orthorhombic Mg(BF4)(HF2) [Cmme], orbitals: B F H Mg / r2SCAN+rVV10 / Mg s-projected share of the lowest unoccupied states of the isolated monolayer 54 %